First-principles data

orthorhombic TaNb$_6$Zn (space group Amm2) | r2SCAN | volume of the conventional unit cell (16 atoms) 281.9 Å³ | volume per atom 17.62 Å³
C15 ErPt$_2$ | LAK | unit cell volume 454.1 Å³ | number of atoms in the cell 24 | volume per atom 18.92 Å³
cubic Cu$_4$OS (space group P$\bar{4}$3m) | PBEsol | conventional cell volume 93.61 Å³ | number of atoms in the cell 6
TaNb2W4Cr (space group C2/m) | PET-OMat-S (machine-learned potential) | volume of the conventional unit cell (16 atoms) 261.6 Å³ | volume per atom 16.35 Å³
orthorhombic HfMoN$_2$ (space group Pmmn) | PET-OMat-S (machine-learned potential) | cell volume V 86.96 Å³ | number of formula units Z 2 | volume per atom 10.87 Å³
BeTe (space group F-43m) | RPBE | volume of the unit cell (8 atoms) 187.0 Å³
cubic LiHfRhSn (space group F$\bar{4}$3m) | PET-OMAD-S (machine-learned potential) | unit cell volume (Z = 4) 259.4 Å³
Ta3Ni4 (space group I4/mmm) | r2SCAN | cell volume V 191.4 Å³ | number of atoms in the cell 14
trigonal Cd$_7$HgSe$_7$Te (space group P3m1) | PET-OMat-S (machine-learned potential) | cell volume V 492.6 Å³ | number of formula units Z 1
tetragonal MgTaPd$_6$ (space group P4/mmm) | PBEsol | cell volume V (8 atoms) 119.3 Å³
PbMgSSe (space group Pmm2) | PET-OMat-S (machine-learned potential) | cell volume 106.7 Å³ | number of atoms in the cell 4
HgInAsSe (space group R3m) | r²SCAN+rVV10 | volume of the conventional unit cell (hexagonal axes, Z = 3) 342.5 Å³
IrGaGe (space group F-43m) | vdW-DF3-opt2 | unit cell volume (12 atoms) 208.5 Å³
Fr2RbCuF6 (space group Fm-3m) | r2SCAN | volume of the unit cell 780.8 Å³ | number of atoms in the cell 40 | volume per atom 19.52 Å³
MgAuCuSn (space group F-43m) | HSE03 | cell volume V 288.5 Å³ | number of atoms in the cell 16
orthorhombic KY(SeO$_3$)$_2$ (space group Pnma) | r2SCAN | unit cell volume (40 atoms) 670.8 Å³
LaAlO3 (space group I4/mcm) | PBE | unit cell volume 222.7 Å³ | number of formula units Z 4
Ba2Ir (space group P63mc) | optB88-vdW (remark: doubtful: it relaxed to a cell whose proportions differ from the given one's by over 8%) | unit cell volume (Z = 2) 244.1 Å³
CrNbN2 (space group R-3m) | PBEsol | volume of the unit cell (hexagonal axes) 113.1 Å³ | number of formula units Z 3
orthorhombic CuTaW$_2$Te$_6$ (space group Cmc2$_1$) | r2SCAN | cell volume V (Z = 4) 996.4 Å³
ZnNi(CN)4 (space group P42/mmc) | r2SCAN | unit cell volume (Z = 2) 712.6 Å³
hexagonal PtNi$_{15}$ (space group P$\bar{6}$m2) | SevenNet-l3i5 (machine-learned potential) | cell volume V 178.6 Å³ | number of atoms in the cell 16
cubic Cd$_7$Sn (space group Fm$\bar{3}$m) | r²SCAN+SOC | unit cell volume 718.1 Å³ | number of formula units Z 4 | volume per atom 22.44 Å³
RbICl2 (space group R-3m) | r2SCAN | unit cell volume (hexagonal axes, Z = 3) 405.5 Å³ | volume per atom 33.79 Å³
tetragonal HfTa$_2$Ge$_2$ (space group P4/mbm) | HSE06 | volume of the unit cell (10 atoms) 170.6 Å³
orthorhombic Ta$_2$TiAl$_9$ (space group Fmmm) | PBE | cell volume V (Z = 4) 766.8 Å³ | volume per atom 15.97 Å³
AgIn2AsSe2 (space group I-4m2) | r²SCAN+rVV10 | unit cell volume (Z = 2) 333.6 Å³
PtFe4 (space group I4/mmm) | EAM (force field) | unit cell volume (Z = 2) 116.6 Å³ | volume per atom 11.66 Å³
rhombohedral BeB$_2$O$_4$ (space group R$\bar{3}$) | PBEsol | cell volume V (hexagonal axes, Z = 18) 895.9 Å³ | volume per atom 7.110 Å³
InGa2AlAs4 (space group R3m) | rVV10 | conventional cell volume (hexagonal axes) 615.7 Å³ | number of formula units Z 3 | volume per atom 25.65 Å³
Nb6RuPd (space group Pm-3) | PET-OMat-S (machine-learned potential) | unit cell volume (8 atoms) 139.4 Å³
orthorhombic Ba$_3$SiI$_2$ (space group Immm) | r2SCAN | unit cell volume 528.5 Å³ | number of atoms in the cell 12